Calculated properties

Pd2TiTe3 (P21/m) by r2SCAN+rVV10 -> shear modulus μ 15.1 GPa, Young's modulus of elasticity 39.6 GPa, Poisson's ratio ν 0.31, theoretical density 7.30 g/cm³, incompressibility K 32.9 GPa, AU 1.9
Ta4Pd (P4/nmm) by r²SCAN -> shear modulus μ 72 GPa, Young's modulus of elasticity 193 GPa
MnAs3 (Im-3) by r²SCAN -> shear modulus μ 41 GPa, Young's modulus of elasticity 89 GPa
Au7P10I (P-62m) by r²SCAN -> shear modulus μ 40.5 GPa, Young's modulus of elasticity 105 GPa, Poisson's ratio ν 0.30, theoretical density 7.96 g/cm³, incompressibility K 85.2 GPa, AU 2.4
ZnMnGa4S8 (C2) by r²SCAN -> shear modulus μ 27.9 GPa, Young's modulus of elasticity 70.1 GPa, Poisson's ratio ν 0.26, theoretical density 3.64 g/cm³, incompressibility K 47.6 GPa, AU 0.97
Sr2Zn4AlSi3 (P-4m2) by r²SCAN -> shear modulus μ 43.9 GPa, Young's modulus of elasticity 109 GPa, Poisson's ratio ν 0.24, theoretical density 4.73 g/cm³, incompressibility K 69.4 GPa, AU 0.06
Y3RuIr2 (P-3m1) by r²SCAN -> shear modulus μ 58.8 GPa, Young's modulus of elasticity 154 GPa, Poisson's ratio ν 0.31, theoretical density 10.5 g/cm³, incompressibility K 134 GPa, AU 0.00
ZrAuGa2 (P4/mmm) by r2SCAN+rVV10 -> shear modulus μ 56 GPa, Young's modulus of elasticity 148 GPa